Computed values

Within PBEsol, CdHg7Zn2Te10 [P1] is found to have a unit cell volume of 662.6 Å³ and a number of formula units Z of 1. Within PBEsol, MgGa [#187] is found to have a unit-cell volume (Z = 1) of 38.42 Å³.